Calculated properties

Calculations on BeB2S4 (space group I-4) with r2SCAN yield a total magnetic moment per formula unit of 0.00 μB.

With r2SCAN+rVV10, we obtain for CuHgSI (space group Pna21) a total magnetic moment per formula unit of 0.00 μB.

Calculations on Ti6Fe2CoIr3 (space group I4mm) with r2SCAN+rVV10 (remark: another spin order may be lower) yield a net moment per formula unit of 3.08 μB.

Calculations on Cr3CoAg3O8 (space group C2/m) with r2SCAN (remark: another spin order may be lower) yield a net moment of 2.01 μB per formula unit.

Calculations on V2MoO8 (space group P-1) with r2SCAN+rVV10 yield a total magnetic moment of 0.00 μB per formula unit.

Calculations on Fe2IrAl3 (space group P4/mmm) with PBEsol (remark: other calculations of this phase find no net moment) yield a total spin moment of 1.21 μB/formula unit.

Calculations on ilmenite AgSbO3 (space group R-3) with r2SCAN yield a total magnetic moment of 0.00 μB/formula unit.

Calculations on ReO3-type TiF3 with LDA yield a total spin moment of 1.00 μB per formula unit.

With r2SCAN, we obtain for SrCa(O2)2 (space group P2/c) a total magnetic moment per formula unit of 0.00 μB.

With BLYP, we obtain for MnGa4 (space group Im-3m) (remark: in its own antiferromagnetic order) a magnetic moment per formula unit of 0.00 μB.

With r2SCAN, we obtain for BaMnCuAsTe (space group P4/nmm) a magnetic moment per formula unit of 0.00 μB.

With r2SCAN, we obtain for MgRu4Si3 (space group P4/mmm) a total spin moment per formula unit of 0.00 μB.

With r2SCAN+rVV10, we obtain for Mg(CF4)3(PF6)2 (space group P1) a magnetic moment of 0.00 μB/formula unit.

With r2SCAN+U+rVV10, we obtain for MnVBr4 (space group P2/m) a magnetic moment per formula unit of 0.00 μB.

Calculations on TaNb3B4 (space group Pmm2) with PBE yield a net magnetic moment of 0.00 μB per formula unit.

Calculations on CaMgMn4O10 (space group Amm2) with r2SCAN+rVV10 (remark: not the ground state) yield a total magnetic moment of 12.0 μB per formula unit.

With BLYP, we obtain for MgVHg6 (space group P-6m2) (remark: another spin order may be lower) a total spin moment of 3.10 μB/formula unit.

With HSE06, we obtain for La2NiAlO6 (space group R-3) (remark: another spin order may be lower) a net magnetic moment of 1.0 μB/formula unit.

Calculations on BiAlS3 (space group Ama2) with r2SCAN+rVV10 yield a magnetic moment of 0.00 μB per formula unit.

Calculations on Li2TlLuO4 (space group P21/m) with r2SCAN yield a total magnetic moment per formula unit of 0.00 μB.

With r2SCAN, we obtain for FeAu2Ag6 (space group P-1) (remark: another spin order may be lower) a magnetic moment of 3.23 μB per formula unit.

With r2SCAN, we obtain for VMnFe14 (space group Cmmm) a magnetic moment per formula unit of 37.08 μB.

Calculations on Tl2IBr (space group Cmcm) with r2SCAN+rVV10 yield a magnetic moment per formula unit of 0.00 μB.

Calculations on Co3Al (space group Fm-3m) with LDA yield a net magnetic moment of 3.68 μB per formula unit.

With PBEsol, we obtain for LiNi2IO6 (space group R3) a total magnetic moment per formula unit of 0.00 μB.

Calculations on TlCu3Se2 (space group C2/m) with r2SCAN+rVV10 yield a magnetic moment of 0.00 μB/formula unit.

With optB86b-vdW, we obtain for LaBiTe3 (space group R3m) a total magnetic moment of 0.00 μB per formula unit.

With PBEsol, we obtain for Gd3Pd3CdSn2 (space group Amm2) (remark: another spin order may be lower) a net moment of 21.43 μB per formula unit.

Calculations on Na3HoCl6 (space group P21/c) with HSE06 (remark: other calculations of this phase find no net moment) yield a total magnetic moment of 4.0 μB/formula unit.

With r2SCAN, we obtain for MnAgAu2 (space group Fm-3m) a magnetic moment of 0.00 μB/formula unit.

With r2SCAN+U, we obtain for Ca2InMoO6 (space group P21/c) a magnetic moment per formula unit of 0.00 μB.

With r2SCAN, we obtain for RaSrCu3AmO7 (space group Pmm2) a net moment of 0.00 μB/formula unit.